PET-MAD-S 1.6 (machine-learned potential) run on Y3CuSnS7 (P6_3, no. 173) finished: lowest Γ-point phonon frequency excluding acoustic modes (imaginary reported as negative) = 42.71 cm^-1
r²SCAN run on LaMg2AuGe (I4mm) finished: formation enthalpy = -0.73 eV atom⁻¹
MACE-MPA-0 (machine-learned potential) run on Ta5Mo (P4/mmm, no. 123) finished: lowest Γ-point phonon frequency excluding acoustic modes (imaginary reported as negative) = 55.65 cm^-1
HSE run on ordered Mg0.25Hg0.75S (R3m, no. 160), +2% strain along the [1-100] axis, no transverse cell relaxation finished: calculated minimum direct energy gap = 0.903 eV, elastic strain energy = 2.715 meV per atom, tension-positive uniaxial stress = 1.767 GPa
r2SCAN+rVV10 run on Tl2AgU2S6 (C2/m, no. 12) finished: magnetization M = 0.27 μB/atom
r²SCAN run on ZrFeAs (I4/mmm, no. 139) finished: Bader partial charge averaged over Zr sites = 1.45 e, Bader partial charge averaged over Fe sites = 0.09 e, Bader partial charge averaged over As sites = -1.54 e
r2SCAN+U shifted to the HSE06 gap run on Mn3Cr4CmO12 (Im-3, no. 204) finished: energy at which direct absorption first reaches 10 per micrometre = 3.70 eV, direct absorption coefficient at 589 nm = 0.00 per μm, limiting efficiency of a 0.5-micrometre-thick solar cell based on the direct absorption spectrum = 2.2 %
r2SCAN+rVV10 run on CoSc7Br12 (R-3, no. 148) finished: occupation n_3d per Co atom = 7.8, occupied Co 3d band center relative to the valence band maximum = -1.93 eV, occupation n_3d per Sc atom = 1.7, occupied Sc 3d band center relative to the valence band maximum = -2.59 eV, occupation n_4p per Br atom = 5.4, occupied Br 4p band center relative to the valence band maximum = -4.88 eV